r2SCAN gives tetragonal F4 La2 S2 Sr1 (space group I4/mmm, No. 139) a computed direct band gap of 2.23 eV.

HSE06 gives NaH3F4 (space group R-3c) a computed direct band gap of 9.61 eV and a computed band gap in the presence of spin-orbit coupling of 9.61 eV.

HSE06 gives triclinic C$_{10}$H$_{9}$NO$_{5}$S (space group P-1, No. 2) a computed direct band gap of 4.72 eV and a computed band gap in the presence of spin-orbit coupling of 4.72 eV.

HSE06 gives half-Heusler LaPdBi a computed direct band gap of 0.96 eV.

HSE06 predicts that stannite Cu$_{2}$CdSiTe$_{4}$ has a computed direct band gap of 1.33 eV and a computed band gap in the presence of spin-orbit coupling of 1.07 eV.

HSE06 predicts that cubic Br6 Fr2 Li1 Y1 (space group Fm-3m, No. 225) has a computed direct band gap of 5.31 eV, a computed band gap in the presence of spin-orbit coupling of 5.18 eV and a computed smallest direct gap including spin–orbit coupling (SOC) of 5.18 eV.

HSE06 predicts that monoclinic Cr1 Mn2 O12 P3 (space group C2/c, No. 15) has a computed direct band gap of 2.55 eV.

HSE06 predicts that orthorhombic C1 F3 Na2 O3 Y1 (space group Pbca, No. 61) has a computed direct band gap of 7.37 eV and a computed band gap in the presence of spin-orbit coupling of 7.37 eV.

HSE06 predicts that monoclinic calcium hexaborate (space group P2$_{1}$/c, No. 14) has a computed direct band gap of 7.70 eV and a computed band gap in the presence of spin-orbit coupling of 7.69 eV.

HSE06 gives monoclinic C$_{8}$H$_{12}$CuN$_{4}$O$_{6}$V$_{2}$ (space group P2$_{1}$/c, No. 14) a computed direct band gap of 3.13 eV.

HSE06 gives monoclinic K2 O7 Rb2 V2 (space group C2/m, No. 12) a computed direct band gap of 5.09 eV and a computed band gap in the presence of spin-orbit coupling of 5.07 eV.

r²SCAN+rVV10 gives Fe2SeS (space group P4mm) a computed direct band gap of 0.69 eV.

HSE06 predicts that CuGaGeS4 (space group I-4) has a computed direct band gap of 2.76 eV and a computed band gap in the presence of spin-orbit coupling of 2.75 eV.

HSE06 gives monoclinic Cd1 Na2 Pu1 S4 (space group P2/m, No. 10) a computed direct band gap of 1.58 eV.

HSE06 gives Ba2ScUO6 (space group Fm-3m) a computed direct band gap of 4.04 eV.

r2SCAN predicts that orthorhombic indium antimonate (space group Cmmm, No. 65) has a computed direct band gap of 1.42 eV and a computed band gap in the presence of spin-orbit coupling of 1.42 eV.

HSE06 predicts that monoclinic Al3 As1 P2 (space group Cc, No. 9) has a computed direct band gap of 2.37 eV and a computed band gap in the presence of spin-orbit coupling of 2.11 eV.

HSE06 predicts that monoclinic Hg3 Rb2 S8 Sn2 (space group P2$_{1}$/c, No. 14) has a computed direct band gap of 2.74 eV, a computed band gap in the presence of spin-orbit coupling of 2.73 eV and a computed smallest direct gap including spin–orbit coupling (SOC) of 2.73 eV. Experimentally, Hg3 Rb2 S8 Sn2 (monoclinic) has a band gap of 2.4 eV.

HSE06 predicts that tetragonal Cd1 Cu2 F8 Sr1 (space group I-4, No. 82) has a computed direct band gap of 5.05 eV.

HSE06 predicts that monoclinic CaCuGeO4·H2O (space group P21/c) has a computed direct band gap of 4.17 eV.

HSE06 predicts that Eu3ReO6 (space group P21/c) has a computed direct band gap of 0.34 eV.

r2SCAN predicts that Li2BeGeS4 (space group I-4) has a computed direct band gap of 3.62 eV.

HSE06 predicts that monoclinic Cs2 Er2 Hf1 Te6 (space group C2/m, No. 12) (remark: 4f levels left out) has a computed direct band gap of 2.01 eV, a computed band gap in the presence of spin-orbit coupling of 1.11 eV and a computed smallest direct gap including spin–orbit coupling (SOC) of 1.64 eV.

HSE06 gives monoclinic Na$_{2}$Mn(SeO$_{4}$)$_{2}$·2H$_{2}$O (space group P2$_{1}$/c, No. 14) a computed direct band gap of 4.13 eV.

HSE06 gives orthorhombic Sc1 Se3 Y1 (space group Pnma, No. 62) a computed direct band gap of 2.37 eV and a computed band gap in the presence of spin-orbit coupling of 2.07 eV.

HSE06 predicts that monoclinic Ca2 Mn1 O6 Sb1 (space group P2$_{1}$/m, No. 11) has a computed direct band gap of 2.49 eV and a computed band gap in the presence of spin-orbit coupling of 2.30 eV.

HSE06 predicts that Al2W3O12 (space group Pbcn) has a computed direct band gap of 6.18 eV, a computed band gap in the presence of spin-orbit coupling of 6.09 eV and a computed smallest direct gap including spin–orbit coupling (SOC) of 6.13 eV.

HSE06 predicts that RhSeBr (space group C2/m) has a computed direct band gap of 1.77 eV and a computed band gap in the presence of spin-orbit coupling of 1.72 eV.

LC-ωPBE gives Sb5O7I (space group P21/c) (on the r2SCAN+rVV10 structure) a computed direct band gap of 8.39 eV. In experiments on it, the optical gap is 3.3 eV (2MC, single crystal, 298 K, optical absorption edge).

HSE06 predicts that rhombohedral Ca2 Cu1 Li1 S2 Se1 (space group R3m, No. 160) has a computed direct band gap of 3.09 eV.

HSE06 gives cubic H6 Na2 Pd1 (space group Fm-3m, No. 225) a computed direct band gap of 4.67 eV.

HSE06 gives MgCdSeS (space group Pna21) a computed direct band gap of 2.89 eV.